At the DFT-PBEsol level, hexagonal Ti3CuN2 in P63/mmc shows a lowest zone-center optical phonon frequency (negative if imaginary) of 54.78 cm^-1.
At the r²SCAN+U level, cubic LiBa2PuO6 in Fm-3m shows a Li-site V_zz of 0.00 ×10²¹ V/m², a Ba-site V_zz of 0.00 ×10²¹ V/m², an O-site V_zz of 4.48 ×10²¹ V/m², a quadrupole asymmetry parameter for oxygen of 0.00, a magnitude of C_Q(O) of 2.77 MHz and a position of the highest-frequency peak in the oxygen NQR spectrum of 0.831 MHz.
According to HSE06+BSE, monoclinic ScInGa2N4 in Cm has a n(589 nm) with excitonic effects of 3.037.
According to DFT-r2SCAN, monoclinic Th6AsP2S3 in C2/m has an interband contribution to ε_2 at 3 eV of 2.5 and an interband contribution to ε_2 at 5 eV of 9.4.